First-principles data

## ZrPtS2Se2 (space group Pm)
r2SCAN+D3(BJ) results
cell volume V: 132.0 Å³
number of formula units Z: 1

## V₃Te₂ (space group I4/mmm)
r2SCAN+rVV10 results
volume of the unit cell: 192.2 Å³
number of formula units Z: 2

## Sn7Si (space group R3m)
DFT-HSE06 results
unit cell volume (hexagonal axes): 794.7 Å³
number of atoms in the cell: 24

## Cu₂Li₂O₃ (space group P2/m)
DFT-r2SCAN results
cell volume V (7 atoms): 67.97 Å³

## OsO₃ (osmium(VI) oxide) (space group Pm-3m)
DFT-PBE results
unit cell volume (Z = 1): 53.78 Å³

## Mo₂TiSi₆ (space group C222)
DFT-PBEsol results
unit cell volume (18 atoms): 241.5 Å³

## VTaN (space group P4/nmm)
DFT-r2SCAN results
unit cell volume (6 atoms): 69.18 Å³
volume per atom: 11.53 Å³

## Hg₆SeTe₅ (space group P-4m2)
DFT-r2SCAN results
unit cell volume (Z = 1): 414.1 Å³

## CaCO₃ (calcium carbonate) (space group R32)
DFT-r2SCAN results
conventional cell volume (hexagonal axes, Z = 3): 186.4 Å³

## MoHfAs (space group P-62m)
DFT-r2SCAN results
unit-cell volume (9 atoms): 151.2 Å³
volume per atom: 16.80 Å³

## BiRuY (space group F-43m)
MACE-MPA-0 (machine-learned potential) results
conventional cell volume (Z = 4): 296.9 Å³

## Al₃SbTe₂ (space group C2/m)
PET-MAD-S 1.6 (machine-learned potential) results
cell volume: 288.2 Å³
number of formula units Z: 2
volume per atom: 24.02 Å³